Formula & Space group & Functional & Result \\
\hline
CeB2O4Cl & P-1, #2 & r2SCAN+U & shear modulus G 36.3 GPa; E-modulus 94.5 GPa; transverse contraction ratio 0.30; ρ_calc 4.06 g/cm3; incompressibility K 73.8 GPa; universal anisotropic index 3.1 \\
CoMn2Te4 (cobalt manganese telluride) & C2/m, #12 & DFT (r2SCAN) & shear modulus G 25.6 GPa; E-modulus 66.8 GPa; transverse contraction ratio 0.30; ρ_calc 6.83 g/cm3; incompressibility K 56.9 GPa; universal anisotropic index 0.33 \\
ZrIr5 & Cmmm & DFT (r2SCAN) & shear modulus G 176 GPa; E-modulus 443 GPa; transverse contraction ratio 0.26; ρ_calc 19.3 g/cm3; incompressibility K 309 GPa; universal anisotropic index 0.22 \\
CsAu2In2 & I4/mmm & DFT (r2SCAN) & shear modulus G 10 GPa; E-modulus 27 GPa \\
Sr2Al2Si3 (strontium aluminum silicide) & C2/m, #12 & DFT (r2SCAN) & shear modulus G 33 GPa; E-modulus 83 GPa \\
LaC6 & P63/mmc & DFT (PBEsol) & shear modulus G 119 GPa; E-modulus 297 GPa \\
Sr2PN3 & Cmce, #64 & DFT (r2SCAN) & shear modulus G 65.4 GPa; E-modulus 164 GPa; transverse contraction ratio 0.25; ρ_calc 4.76 g/cm3; incompressibility K 110 GPa; universal anisotropic index 0.76 \\
hexagonal perovskite rubidium nickel chloride & - & r2SCAN+U & shear modulus G 6.8 GPa; E-modulus 18.3 GPa; transverse contraction ratio 0.35; ρ_calc 3.31 g/cm3; incompressibility K 20.1 GPa; universal anisotropic index 11 \\
Ba2Te3 (barium telluride) & I41md, #109 & DFT (r2SCAN) & shear modulus G 13 GPa; E-modulus 34 GPa \\
Zr3AlCN & P-3m1, #164 & DFT (r2SCAN) & shear modulus G 113 GPa; E-modulus 274 GPa; transverse contraction ratio 0.22; ρ_calc 5.85 g/cm3; incompressibility K 161 GPa; universal anisotropic index 0.05 \\
Li2HfF6 & P-31m & DFT (r2SCAN) & shear modulus G 42.7 GPa; E-modulus 106 GPa; transverse contraction ratio 0.24; ρ_calc 5.21 g/cm3; incompressibility K 66.4 GPa; universal anisotropic index 0.37 \\
Zr4InAlN2 (zirconium indium aluminum nitride) & P-6m2, #187 & DFT (r2SCAN) & shear modulus G 94.7 GPa; E-modulus 234 GPa; transverse contraction ratio 0.23; ρ_calc 6.55 g/cm3; incompressibility K 147 GPa; universal anisotropic index 0.05 \\
MgPt2 & I41/amd & DFT (r2SCAN) & shear modulus G 74.5 GPa; E-modulus 196 GPa; transverse contraction ratio 0.32; ρ_calc 14.9 g/cm3; incompressibility K 180 GPa; universal anisotropic index 0.46 \\
Mn4O7 & P-1 & r2SCAN+U & shear modulus G 77.5 GPa; E-modulus 203 GPa; transverse contraction ratio 0.31; ρ_calc 5.00 g/cm3; incompressibility K 173 GPa; universal anisotropic index 0.67 \\
Cu3FeO3 (copper iron oxide) & Amm2, #38 & r2SCAN+U & shear modulus G 30 GPa; E-modulus 83 GPa \\
GeTaMoO6 & P42nm, #102 & r2SCAN+U+rVV10 & shear modulus G 104 GPa; E-modulus 274 GPa \\
CuGaSiTe4 & Pc, #7 & r2SCAN+rVV10 & shear modulus G 24 GPa; E-modulus 61 GPa \\
Zr3C2Bi & P63/mmc, #194 & DFT (r2SCAN) & shear modulus G 83.3 GPa; E-modulus 210 GPa; transverse contraction ratio 0.26; ρ_calc 8.33 g/cm3; incompressibility K 147 GPa; universal anisotropic index 0.01 \\
Sr2MnRuO6 & I4/m & DFT (r2SCAN) & shear modulus G 81 GPa; E-modulus 209 GPa \\
ZrCo2Si2 (zirconium cobalt silicide) & I4/mmm, #139 & DFT (r2SCAN) & shear modulus G 125 GPa; E-modulus 310 GPa \\
Al8Si & I4/mmm & DFT (r2SCAN) & shear modulus G 37 GPa; E-modulus 99 GPa \\
ZnHfN2 (zinc hafnium nitride) & I41/amd, #141 & DFT (r2SCAN) & shear modulus G 102 GPa; E-modulus 261 GPa; transverse contraction ratio 0.27; ρ_calc 9.95 g/cm3; incompressibility K 161 GPa; universal anisotropic index 1.7 \\
La-Ru-In compound La4RuIn & F-43m, #216 & DFT (r2SCAN) & shear modulus G 18.3 GPa; E-modulus 49.1 GPa; transverse contraction ratio 0.34; ρ_calc 7.11 g/cm3; incompressibility K 51.3 GPa; universal anisotropic index 0.00 \\
Sc3SnS6 (scandium tin sulfide) & R-3, #148 & DFT (r2SCAN) & shear modulus G 29.7 GPa; E-modulus 78.2 GPa; transverse contraction ratio 0.32; ρ_calc 3.31 g/cm3; incompressibility K 71.3 GPa; universal anisotropic index 0.21 \\